Simulation summary

| Formula | Space group | Case | experimental value | Method | Remark | Result |
|---|---|---|---|---|---|---|
| ScAg3Zn8 | P3m1 | - | - | DFT (r2SCAN) | - | formation enthalpy -0.14 eV/atom |
| CoPd2Te6 | P-31m | - | - | r2SCAN+rVV10 | - | cell volume per atom 23.8 A^3/atom |
| amorphous IZO (Zn:In = 61:39) | - | - | - | r2SCAN with HSE06's shift | a learned potential made the glass | RI at 633 nm 2.184 |
| Fr2MnI6 | Fm-3m | - | - | r2SCAN+U+rVV10 | - | imaginary part of the interband dielectric function at 3 eV 0.82; imaginary part of the interband dielectric function at 5 eV 0.67 |
| C18H20N2NiO4 | P-1 | - | - | r2SCAN+rVV10 | - | m*_DOS (electrons) 16 m0; effective density of states in the conduction band at 300 K 1.5e+21 per cm³; energy separation to the next conduction band 0.31 eV; mh* 4.8 m0; valence band DOS mass 7.2 m0; valence-band effective DOS at 300 K 4.8e+20 per cm³ |
| RhIrCuSi | F-43m | - | - | DFT (r2SCAN) | - | nearest-neighbour bond length d(Ir–Cu) 2.54 Å; nearest-neighbour bond length d(Rh–Cu) 2.54 Å; nearest-neighbour bond length d(Rh–Si) 2.54 Å |
| LiPb2OsO6 | P2_1/c | - | - | DFT (r2SCAN) | - | total magnetic moment per atom 0.10 μB per atom |
| Fe2P-type Pt2Ge | - | - | - | DFT (r2SCAN) | - | incompressibility 191 GPa |
| Zr2Fe3Ga4 | Fmmm | - | - | DFT (r2SCAN) | - | magnetization 0.44 T; spin polarization P at the Fermi energy 35 % |
| TlF3 | Pnma | - | - | DFT (r2SCAN) | - | dimensionless Fröhlich coupling strength for electrons 2.17; polaron binding energy for electrons 92 meV; polaron effective mass m*p (electron) 0.48 m0; αh 11.2; effective longitudinal optical phonon frequency 41 meV |
| Mg3Ir2Al | Fd-3m | - | - | DFT (r2SCAN) | - | imaginary part of the interband dielectric function at 3 eV 15; imaginary part of the interband dielectric function at 5 eV 6.8 |
| MgHg2Zn5S8 | P3m1 | Ga substituting for Zn (site 4 of 5), 1 in 15 | - | TM | - | calculated largest energy gap near the Fermi level 0.590 eV; calculated energy gap between occupied and unoccupied states 0.000 eV |
| Ge–In0.1875Ga0.8125As0.6875Sb0.3125 heterointerface, pseudomorphic on GaAs0.8125Sb0.1875(110) | - | - | - | HSE06 with spin–orbit coupling | - | barrier height for holes going from Ge to In0.1875Ga0.8125As0.6875Sb0.3125 0.187 eV; calculated Eg(Ge) 0.429 eV; calculated Eg(In0.1875Ga0.8125As0.6875Sb0.3125) 0.734 eV |
| Sr2Ru2Ge2N | C2/m | (20-1) surface, ending in half a plane of N over Sr | - | DFT (r2SCAN) | - | surface formation energy 1.22 J/m2 |
| Zn3Al2S6 | R3 | at 600 K | - | DFT (r2SCAN) | - | cubic force at classical thermal amplitudes (% of harmonic) 26; percentage contribution of four-phonon processes to the scattering of heat-carrying phonons 16; coherence contribution to lattice thermal conductivity in percent 4 |
| Ta3Te | Cmcm | (100) surface | - | DFT (r2SCAN) | - | surface formation energy 0.03 J/m2 |
| SiSe (silicon monoselenide) | Cmc2_1 | temp. 300 K | - | r2SCAN+rVV10 | - | median vg (heat carriers, highest-κ direction) 3.0 km s⁻¹; median τph (heat carriers, highest-κ direction) 13 ps |
| CeTa2VO8 | C2/m | - | - | r2SCAN+U | - | cell volume per atom 12.8 A^3/atom |
| YFe4Sb2 | P4_2/mnm | - | - | DFT (r2SCAN) | - | abs(CQ) for Sb 140 MHz; position of the highest-frequency peak in the antimony NQR spectrum 41.3 MHz |
| geikielite (magnesium titanium trioxide) | R-3 | - | - | DFT (r2SCAN) | - | r2SCAN high-frequency relative permittivity 4.39 |
| D019 Mn3Ge | - | - | ordered moment 2.4 μB (D0_19, for Mn, 77 K, composition Mn3.4Ge) | DFT (LDA) | - | DOS within ~0.2 eV of EF 1.567 states/eV per atom; spin polarization near EF -22.23 %; highest spin magnetic moment among all atomic sites 2.060 Bohr magnetons |
| Cs2IrBr2F4 | I4/mmm | - | - | r2SCAN+rVV10 | - | nearest-neighbour bond length d(Ir–F) 1.94 Å; nearest-neighbour bond length d(Ir–Br) 2.48 Å; nearest-neighbour bond length d(Cs–F) 3.33 Å |
| AgIn3Se5 | P1 | temperature: 300 | - | Boltzmann equation in PET-MAD, on a structure that the potential relaxed and DFT didn't | - | fractional contribution of the wave-like channel to κph at T = 300 K from the BTE using a machine-learning potential (MLP) 5.55 %; relative contribution of four-phonon processes to the scattering of heat-carrying modes at 300 K, from the Boltzmann transport equation with a machine-learned potential 19.9 %; κ-weighted median phonon MFP (MLIP, BTE, 300 K) 62.6 nm; κL along a at 300 K (MLIP, BTE) 1.28 W/(m K); MLIP-based phonon thermal conductivity in the b direction at 300 K from Boltzmann transport theory 1.28 W/(m K); lattice thermal conductivity along [001] at 300 K obtained by solving the BTE with MLIP force constants 1.60 W/(m K) |
| Ca6SbO8 | Fm-3m | - | - | DFT (r2SCAN) | - | number of electrons in occupied 5s states per Sb atom 1.2; occupied Sb 5s band center relative to the Fermi level -9.17 eV; number of electrons in occupied 5p states per Sb atom 1.3; occupied Sb 5p band center relative to the Fermi level -7.06 eV; number of electrons in occupied 2p states per O atom 5.3; occupied O 2p band center relative to the Fermi level -5.02 eV |
| La4N3H | R-3m | - | - | DFT (r2SCAN) | - | incompressibility 88 GPa |
| GdB12 | Fm-3m | (100) surface, ending in GdB4 over 4 B | - | DFT (r2SCAN) | - | workfunction 3.64 eV |
| MnNi2Rh | P4/mmm | - | - | DFT (r2SCAN) | - | total magnetic moment per atom 1.34 μB per atom |
| CdV2O6 (cadmium metavanadate) | C2/m | free carriers (electrons) | - | HSE06 with spin–orbit coupling | - | max. power factor/τ (T = 300 K) 13 ×10¹⁰ W/(m K² s); max. power factor/τ (T = 600 K) 23 ×10¹⁰ W/(m K² s); max. power factor/τ (T = 900 K) 29 ×10¹⁰ W/(m K² s) |
| Mn2SiB2 | Cmmm | - | - | DFT (r2SCAN) | - | elastic constant C44 133 GPa; elastic constant C55 135 GPa; elastic constant C66 141 GPa |
| La4PdAu3(011) surface | Pmm2 | a half layer of Au termination above La | - | DFT (r2SCAN) | - | workfunction 2.84 eV |
| Ta5Au | Cmmm | - | - | DFT (PBEsol) | - | DOS within ~0.2 eV of EF 0.868 states/eV per atom |
| BiMgIrO6 | P-31c | - | - | hybrid DFT (HSE06) | - | calculated minimum direct band gap 0.88 eV |